Compound, Space group, Functional, Colour CIELAB (L*), Colour CIELAB (a*), Colour CIELAB (b*), Colour CIELAB (C*)
orthorhombic Mg₂Rh₃In₃, Immm, r²SCAN, 75, 1, 4, 4
tetragonal Sc₂IrGa, P4/mmm, r²SCAN, 77, 2, 7, 7
orthorhombic HfTiB₄, Immm, r²SCAN, 78, -1, 4, 5
orthorhombic Ta₃Ru₄Ge, Pmmm, r²SCAN, 79, -1, -1, 2